DFT results

Within GGA-PBEsol, PtHg8 (I4/mmm) is found to have a cell volume V of 378.1 Å³, a number of formula units Z of 2 and a volume per atom of 21.01 Å³. Within HSE, BaSm2CoO5 (#44) is found to have a volume of the unit cell (18 atoms) of 260.6 Å³. Cr2Ga3Si (#65) was studied in r²SCAN, where its unit-cell volume (Z = 4) equals 388.1 Å³. Within HSE, Hf2CrSi2 (#127) is found to have a conventional cell volume (10 atoms) of 159.3 Å³. PtBiTe (#198) was studied in PET-MAD-S 1.6 (machine-learned potential), where its unit cell volume (12 atoms) equals 304.6 Å³. TaVO5 (#6) was studied in GGA-PBE, where its volume of the unit cell (Z = 1) equals 90.31 Å³. Within PET-OMAD-S (machine-learned potential), Ag3BiSe4 (C2/m) is found to have a unit-cell volume of 355.3 Å³ and a number of formula units Z of 2. Ba2Mg3Sb2O2 (#139) was studied in PET-OMat-S (machine-learned potential), where its unit-cell volume (Z = 2) equals 420.1 Å³ and its volume per atom equals 23.34 Å³. Within HSE, Sr2PtAl (#160) is found to have a unit cell volume (hexagonal axes) of 411.7 Å³, a number of formula units Z of 3 and a volume per atom of 34.31 Å³. Within r²SCAN, CaScB4C2 (Immm) is found to have a unit cell volume (Z = 2) of 173.6 Å³ and a volume per atom of 10.85 Å³. Within HSE, In3GaSeS3 (#6) is found to have a unit cell volume of 206.0 Å³, a number of formula units Z of 1 and a volume per atom of 25.75 Å³. Within GGA-PBEsol, In2AlGa3N2As4 (P1) is found to have a volume of the conventional unit cell (12 atoms) of 236.5 Å³ and a volume per atom of 19.70 Å³. Cd3ZnTe2Se2 (#6) was studied in PET-OMat-S (machine-learned potential), where its cell volume (8 atoms) equals 250.7 Å³. Within optB86b-vdW, lithium gallium disulfide (#33) is found to have a unit cell volume (Z = 4) of 321.3 Å³ and a volume per atom of 20.08 Å³. Ba2ScInSe5 (#36) was studied in r2SCAN+rVV10, where its cell volume V (36 atoms) equals 1036 Å³. HfAl4C4 (#164) was studied in r2SCANh, where its conventional cell volume (Z = 1) equals 104.8 Å³.